PBEsol+DMFT run on W₄CoCuAl₁₀ (space group P4/mmm) finished: maximum long-time d-shell magnetic moment in the paramagnetic phase = 1.147 μ_B, largest instantaneous d-shell magnetic moment = 1.670 μ_B